Calculated properties

Q: What does r2SCAN+rVV10 give for nickel germanide (001) deposited on Sr$_{3}$SnO(100)?
A: The work of separation W$_{sep}$ is 1.83 J m⁻², the shortest interatomic distance across the interface is 3.03 Å and the contact potential difference V$_{CPD}$ is 1.70 eV.

Task: estimate the HSE result for CuLi$_{5}$O$_{4}$ in C2/m, no. 12.
Answer: unit-cell parameter a 4.604 Å, unit cell dimension b 9.147 Å, c-axis lattice parameter 4.589 Å, D$_{calc}$ 2.886 g/cc, average nearest-neighbor distance 1.883 Å and β angle of the conventional unit cell 105.0 °

Q: What does r²SCAN give for Ga$_{2}$Mg$_{2}$SrN$_{4}$ in Cm, no. 8 (remark: without LO-TO splitting)?
A: The highest optical phonon frequency at Γ is 724 cm⁻¹.

Q: What does r²SCAN give for ScNd$_{3}$O$_{6}$ in R$\bar{3}$, no. 148?
A: The effective hole mass parallel to the ab plane is 4.1 m_e and the hole effective mass along c is 5.3 m_e.

Q: What does LDA+SOC give for CaNa$_{2}$Br$_{4}$ in I4/mmm, no. 139?
A: The calculated bandgap energy is 2.83 eV.

Q: What does PET-OMat-S (machine-learned potential) give for Ni$_{2}$RbCs$_{3}$O$_{4}$ in Amm2, no. 38?
A: The Voigt–Reuss–Hill shear modulus is 8.91 GPa, the VRH Young's modulus is 23.73 GPa, the highest zone-center phonon frequency of the computed cell is 761.5 cm⁻¹, the excess enthalpy over a mechanical mixture of I4/mmm Cs$_{2}$NiO$_{2}$ and I4/mmm Rb$_{2}$NiO$_{2}$ is 5.636 meV atom⁻¹, the VRH Poisson's ratio is 0.332 and the isotropic aggregate V$_{P}$ is 2.906 km/s.

Task: estimate the PET-MAD-S 1.6 (machine-learned potential) result for CaAgRbH$_{4}$ in I4mm, no. 107.
Answer: lowest Γ-point phonon frequency excluding acoustic modes (imaginary reported as negative) -527.8 cm⁻¹

Task: estimate the r2SCAN with HSE06 band edges result for a Zn-for-Li substitution ($\mathrm{Zn_{Li}}$) in W$_{2}$Li$_{2}$O$_{7}$ in P$\bar{1}$, no. 2 (2i site at (0.14, 0.5, 0.77)) (remark: further charges may be stable).
Answer: zero-phonon line for hole capture in charge state 0 3.67 eV, structural relaxation energy after a defect of charge 0 captures a hole 1.04 eV, mean phonon energy ħω for hole capture at q = 0 77 meV, lower-bound Huang-Rhys factor for capture of a hole by the defect with charge 0 13.5, classical hole capture barrier from the configuration coordinate diagram (initial charge 0) 1.65 eV and peak emission energy E$_{em}$ for hole capture at charge 0 (if radiative) 2.63 eV

Q: What does r2SCAN+U give for KBaLaTi2ReO9 in Cm (remark: the magnetic order is undecided)?
A: The max. atomic moment is 0.93 Bohr magnetons and the saturation magnetic polarisation J$_{s}$ is 0.00 T.

Q: What does r²SCAN give for ZnLaSr$_{2}$ in P4mm, no. 99?
A: The elastic shear modulus is 14.0 GPa, the modulus of elasticity is 34.4 GPa, the transverse contraction ratio is 0.23, the D$_{calc}$ is 4.01 g/cc, the bulk modulus (K) is 20.8 GPa and the A$_{U}$ is 0.17.

Q: What does r2SCAN+U give for PuCaRbBr$_{6}$ in P$\bar{3}$1c, no. 163?
A: The μ_Pu is 4.81 Bohr magnetons.

Task: estimate the r²SCAN result for Mo$_{2}$Sc$_{2}$Ge$_{2}$C in C2/m, no. 12.
Answer: ρλ along the worst axis 44.4 ×10⁻¹⁶ Ω m²

Q: What does r2SCAN+rVV10 give for C$_{14}$H$_{18}$Cl$_{2}$N$_{2}$Pt in P2$_{1}$/c, no. 14?
A: The electron effective mass for density of states calculations is 13 m_e, the effective density of states in the conduction band at 300 K is 1.1e+21 cm⁻³, the gap to the next-higher conduction band is 0.00 eV, the effective mass of a hole (m*$_{h}$) is 5.8 m_e, the hole density-of-states effective mass is 11 m_e and the VB effective density of states at 300 K is 9.5e+20 cm⁻³.

Task: estimate the r2SCAN+rVV10 result for RbAgCmTe$_{3}$ in Cmcm, no. 63.
Answer: mean atoms-in-molecules (AIM) charge on Rb 0.79 e, mean atoms-in-molecules (AIM) charge on Ag 0.02 e, ⟨q$_{Bader}$⟩(Cm) 1.60 e and mean atoms-in-molecules (AIM) charge on Te -0.80 e

Task: estimate the r²SCAN result for Cu$_{2}$KH$_{3}$Se$_{2}$O$_{10}$ in C2/m, no. 12.
Answer: energy above the convex hull 0.0 meV atom⁻¹, E$_{coh}$ per atom 3.71 eV atom⁻¹ and D$_{calc}$ 3.95 g/cc

Q: What does HSE give for K2MnGeF6 in R-3?
A: The formation energy from the elements is -2.64 eV atom⁻¹.

Task: estimate the r2SCAN+rVV10 result for NiAs-type VTe in P63/mmc.
Answer: max. atomic moment 2.51 Bohr magnetons, saturation magnetic polarisation J$_{s}$ 0.00 T and energetic preference for ferromagnetism over the lowest-lying alternative ordering -164 meV per magnetic atom

Q: What does r²SCAN give for LaYPt2Si2 in P-3m1?
A: The interband imaginary permittivity ε″ at 0.5 eV is 56, the interband imaginary permittivity ε″ at 0.75 eV is 44, the interband imaginary permittivity ε″ at 1 eV is 27, the interband imaginary permittivity ε″ at 1.25 eV is 22, the interband imaginary permittivity ε″ at 1.5 eV is 21 and the interband imaginary permittivity ε″ at 2 eV is 9.4.

Task: estimate the r²SCAN result for Ir$_{6}$RuW$_{5}$ in Immm, no. 71.
Answer: reflectance (λ = 450 nm) 60 %, reflectance (λ = 550 nm) 60 %, reflectance (λ = 633 nm) 61 % and reflectance (λ = 650 nm) 60 %

Task: estimate the MEAM (force field) result for L10 PtFe (at 6 GPa).
Answer: lowest Γ-point phonon frequency excluding acoustic modes (imaginary reported as negative) 184.2 cm⁻¹

Q: What does SevenNet-0 (machine-learned potential) give for Pd$_{3}$V in Pm$\bar{3}$m, no. 221 ((111)-plane biaxial strain: +2.4%, cell clamped out of plane) (remark: not the ground state)?
A: The lowest Γ-point phonon frequency excluding acoustic modes (imaginary reported as negative) is -67.65 cm⁻¹.

Task: estimate the r2SCAN with HSE06 band edges result for interstitial V in GaVO4 in C2/m (remark: further charges may be stable).
Answer: no. of unpaired e⁻ (charge +5) 0.00, no. of unpaired e⁻ (charge +4) 1, no. of unpaired e⁻ (charge +3) 2, no. of unpaired e⁻ (charge +2) 3, no. of unpaired e⁻ (charge 0) 5 and no. of unpaired e⁻ (charge -1) 4

Task: estimate the r2SCAN+U shifted to the HSE06 gap result for Ni$_{3}$Mo$_{2}$O$_{11}$Se in P$\bar{1}$, no. 2.
Answer: n(589 nm) at 39° from c 2.23, n (λ = 589 nm, E at 19° to b) 2.30 and 589 nm refractive index along an indicatrix axis inclined at 21° to a 2.31

Task: estimate the r2SCAN, from the Fermi surface result for Zn$_{3}$Cu$_{4}$Si in R$\bar{3}$m, no. 166.
Answer: average plasma frequency ω$_{p}$ 8.05 eV

Q: What does r2SCAN+rVV10 give for BaDyAgTe3 in Cmcm?
A: The D$_{calc}$ is 6.86 g/cc and the decomposition energy ΔE$_{d}$ (compound minus competing phases) is -33 meV atom⁻¹.

Task: estimate the r2SCAN+rVV10 result for Bi$_{2}$BaO$_{4}$ in C2/m, no. 12 (temperature: 300 K).
Answer: median phonon MFP for thermal transport 10 nm, median phonon group velocity (heat-carrying modes) 1.7 km/s and median heat-carrier lifetime 6.7 ps

Q: What does r²SCAN give for ZrScCSe in P$\bar{3}$m1, no. 164?
A: The L* (CIELAB colour) is 67, the CIE a* is 1, the CIE 1976 b* coordinate is 1 and the C*$_{ab}$ is 1.

Task: estimate the r²SCAN result for NpLaNa$_{2}$O$_{6}$ in P2$_{1}$/c, no. 14.
Answer: principal component of the electric field gradient at the sodium site -0.83 ×10²¹ V/m², η$_{Q}$(Na) 0.28, magnitude of e²qQ/h at the Na site 2.08 MHz, highest ν$_{NQR}$(Na) 1.05 MHz, principal component of the electric field gradient at the lanthanum site -8.77 ×10²¹ V/m² and η$_{Q}$(La) 0.90

Task: estimate the r²SCAN result for InAu$_{6}$Ag$_{2}$ in C2/m, no. 12.
Answer: DOS at E$_{F}$ 0.27 per eV per atom

Q: What does HSE06+D3(BJ) give for PtSnS$_{2}$Te$_{2}$ in P2/m, no. 10 ([100] axis strained uniaxially by -3.6%)?
A: The lowest Γ-point phonon frequency excluding acoustic modes (imaginary reported as negative) is 83.41 cm⁻¹.

Task: estimate the r2SCAN+rVV10 result for PuTe$_{3}$(010) in Cmcm, no. 63 (terminated by 2 Te over Pu).
Answer: surface energy per unit area 0.18 J m⁻²

Q: What does r²SCAN give for AlZr$_{4}$Si in I422, no. 97?
A: The interband imaginary permittivity ε″ at 0.5 eV is 69, the interband imaginary permittivity ε″ at 0.75 eV is 42, the interband imaginary permittivity ε″ at 1 eV is 33, the interband imaginary permittivity ε″ at 1.25 eV is 23, the interband imaginary permittivity ε″ at 1.5 eV is 19 and the interband imaginary permittivity ε″ at 2 eV is 17.